DFT results

Within r²SCAN, Tc5Si3 (space group Pbam) (remark: the magnetic order is undecided) is found to have a net moment per formula unit of 0.00 μB.

Within r2SCAN+rVV10, Sn2PbHg3K6 (space group Cmcm) is found to have a total spin moment per formula unit of 0.00 μB.

Co2MnGe (space group Fm-3m) was studied in r²SCAN, where its net magnetic moment equals 5.02 μB per formula unit.

Within r²SCAN, Pd2CeP2 (space group I4/mmm) is found to have a magnetic moment of 0.86 μB per formula unit.

Within r2SCAN+U, NbFeLiO4 (space group Imm2) is found to have a total spin moment of 0.00 μB per formula unit.

Within SCAN, FeSr3N3 (space group P6_3/m) is found to have a total spin moment per formula unit of 0.00 μB.

Mn2Sr2OSe2F2 (space group I4/mmm) was studied in r²SCAN, where its magnetic moment per formula unit equals 0.00 μB.

Within r²SCAN, Mg2CrRh5B2 (space group P4/mbm) is found to have a total spin moment of 0.00 μB/formula unit.